PBEsol on HSE06 bands + spin-orbit coupling gives half-Heusler GeIrNb (uniaxial strain ∥ [111]: +1.5%) an electron mobility at 300 K (mean over directions) of 681.2 cm²/(V s), an electron mobility at 300 K (along the stress) of 697.1 cm²/(V s), an electron mobility at 300 K (across the stress, on average) of 673.2 cm²/(V s), a hole mobility at 300 K (mean over directions) of 129.0 cm²/(V s), a hole mobility at 300 K (along the stress) of 105.1 cm²/(V s) and a hole mobility at 300 K (across the stress, on average) of 140.9 cm²/(V s).
PBEsol on HSE06 bands + spin-orbit coupling gives cubic IrSiTa in F-43m (uniaxial strain ∥ [111]: -3%) an electron mobility at 300 K (mean over directions) of 636.2 cm²/(V s), an electron mobility at 300 K (along the stress) of 620.9 cm²/(V s), an electron mobility at 300 K (across the stress, on average) of 643.9 cm²/(V s), a hole mobility at 300 K (mean over directions) of 121.9 cm²/(V s), a hole mobility at 300 K (along the stress) of 119.6 cm²/(V s) and a hole mobility at 300 K (across the stress, on average) of 123.1 cm²/(V s).